Simulation summary

* Ca2Co2SiN (space group Immm): PBEsol unit-cell volume (12 atoms) 194.1 Å³
* TlPtIO6 (space group P312): r2SCAN volume of the conventional unit cell 146.8 Å³, number of atoms in the cell 9
* Pb2Zn2Se2TeS (space group P3m1): optB88-vdW unit-cell volume (8 atoms) 251.3 Å³
* In2PAs (space group Pmn21): PBE cell volume 223.1 Å³, number of formula units Z 2, volume per atom 27.89 Å³
* intermetallic Sc3Ga2Al (space group P4/mmm): r2SCAN unit cell volume (Z = 1) 112.8 Å³
* Heusler MnCo2Sn: SevenNet-l3i5 (machine-learned potential) unit cell volume (16 atoms) 215.0 Å³
* CuPt-ordered Ga2PAs (space group R3m): vdW-DF2 volume of the unit cell (hexagonal axes, 12 atoms) 292.3 Å³, volume per atom 24.36 Å³
* ZrIrSb (space group P-42m): PET-OMat-S (machine-learned potential) unit-cell volume (12 atoms) 263.5 Å³, volume per atom 21.95 Å³
* TlSnIF2 (space group P21/m): r2SCAN+rVV10 cell volume (Z = 2) 263.6 Å³
* intermetallic AlNi (space group R-3m): optB86b-vdW unit cell volume (hexagonal axes, Z = 3) 74.45 Å³, volume per atom 12.41 Å³
* InGa2Se3 (space group Cm): r2SCAN+D3(BJ) cell volume V 627.5 Å³, number of formula units Z 4
* YCo3Ni2 (space group Cmmm): r2SCAN volume of the conventional unit cell (Z = 2) 163.7 Å³
* wurtzite-derived Zn3MoN4: r2SCAN unit-cell volume (16 atoms) 193.6 Å³
* Ta6CrOsRu4 (space group Immm): HSE06 unit cell volume 370.2 Å³, number of formula units Z 2
* intermetallic Ti3TaCo4Cu4 (space group Pmm2): MACE-MPA-0 (machine-learned potential) unit cell volume (12 atoms) 153.9 Å³
* intermetallic NbAg (space group Pmma): r2SCAN unit cell volume (Z = 2) 69.43 Å³
* triclinic EuBO3: r2SCAN conventional cell volume (Z = 4) 236.8 Å³, volume per atom 11.84 Å³
* Nb2C (niobium carbide) (space group P-3m1): PET-OMAD-S (machine-learned potential) volume of the unit cell 41.49 Å³, number of atoms in the cell 3
* VW2Ga2B4 (vanadium tungsten gallium boride) (space group Immm): r2SCAN volume of the unit cell 186.3 Å³, number of formula units Z 2
* Mg5Pb3S4Se2Te2 (space group I4mm): PBEsol volume of the conventional unit cell 762.1 Å³, number of formula units Z 2, volume per atom 23.82 Å³
* Nb2V2Si4As3P (space group I4mm): r2SCAN cell volume V 359.7 Å³, number of formula units Z 2
* PdInSb (palladium indium antimonide) (space group P3m1): r2SCAN conventional cell volume (Z = 1) 67.01 Å³
* BiGa2AlP4 (space group Pm): PET-OMat-S (machine-learned potential) unit cell volume (Z = 1) 185.5 Å³
* wurtzite CuCl (space group P63mc): PBE+D3(BJ) volume of the conventional unit cell 76.73 Å³, number of atoms in the cell 4, volume per atom 19.18 Å³
* PrNiGe (praseodymium nickel germanide) (space group Pnma): r2SCAN unit cell volume 232.8 Å³, number of formula units Z 4
* NpZr2F11 (space group Ibam): r2SCAN+U volume of the conventional unit cell 873.0 Å³, number of formula units Z 4
* B2AsBi (space group R3m): r2SCAN unit cell volume (hexagonal axes, 24 atoms) 410.1 Å³, volume per atom 17.09 Å³
* tetragonal TlInTe2: r2SCAN0 unit cell volume 541.6 Å³, number of atoms in the cell 16
* BaLaRh2Si2 (space group Pmma): r2SCAN+rVV10 volume of the conventional unit cell 299.5 Å³, number of atoms in the cell 12
* WMoS4 (tungsten molybdenum sulfide) (space group P-6m2): PBE+D3(BJ) cell volume (6 atoms) 104.0 Å³
* Nb2AlSb3 (niobium aluminum antimonide) (space group P-4m2): optB88-vdW conventional cell volume (Z = 1) 125.6 Å³, volume per atom 20.94 Å³
* intermetallic CoPt2Al5 (space group I4/mmm): r2SCAN unit-cell volume (Z = 2) 225.7 Å³